{"compound": "ThCoSn", "space_group": "P-62m", "method": "r2SCAN", "450 nm reflectance [%]": 56, "550 nm reflectance [%]": 53, "633 nm reflectance [%]": 55, "650 nm reflectance [%]": 55}